| Crystal | Space group | Method | Remark | Result |
|---|---|---|---|---|
| MnRuPtPd | Pmmm | MACE-MPA-0 (machine-learned potential) | not the ground state | conventional cell volume (4 atoms) 58.73 Å³ |
| MoRe3O8 | P1 | DFT (r2SCAN) | - | conventional cell volume 130.1 Å³; number of formula units Z 1 |
| MgSnSSe | C2/m | PET-OMAD-S+D3(BJ) (machine-learned potential) | - | conventional cell volume 338.9 Å³; number of atoms in the cell 16; volume per atom 21.18 Å³ |
| ZrNb5Ir2 | P-4m2 | SevenNet-l3i5 (machine-learned potential) | - | unit cell volume (8 atoms) 142.2 Å³ |
| Au3AsS4 | I-42m | PET-OMAD-S (machine-learned potential) | - | unit cell volume (16 atoms) 346.3 Å³ |
| YbNi2P2 | Fmmm | GAM | - | unit cell volume (Z = 4) 262.2 Å³ |
| LaTaO4 | Cmmm | SevenNet-l3i5 (machine-learned potential) | - | unit cell volume 181.0 Å³; number of atoms in the cell 12 |
| Mg3Zr4Al | P4/mmm | mBEEF | - | cell volume V (Z = 1) 166.6 Å³ |
| Hf2CSe | P6_3/mmc | OFR2 | - | unit cell volume (8 atoms) 124.5 Å³ |
| TaSi | Pm-3m | DFT (r2SCAN) | - | conventional cell volume (2 atoms) 30.79 Å³; volume per atom 15.39 Å³ |
| TiMo2PtS8 | P3m1 | PBE+D3(BJ) | - | conventional cell volume 212.4 Å³; number of atoms in the cell 12 |
| Sc4AsN3 | Cm | DFT-PBEsol | - | unit cell volume 266.9 Å³; number of atoms in the cell 16; volume per atom 16.68 Å³ |
| Cs2RhF4Cl2 | I4/mmm | SevenNet-l3i5 (machine-learned potential) | - | unit cell volume 444.2 Å³; number of atoms in the cell 18; volume per atom 24.68 Å³ |
| TaNbVN3 | P3m1 | hybrid DFT (HSE06) | - | volume of the unit cell (6 atoms) 59.60 Å³; volume per atom 9.933 Å³ |
| Li3NbO4 | Pmn21 | DFT (r2SCAN) | - | cell volume V 178.4 Å³; number of atoms in the cell 16 |
| InAl3P3Sb | P3m1 | LAK | - | conventional cell volume 196.1 Å³; number of formula units Z 1 |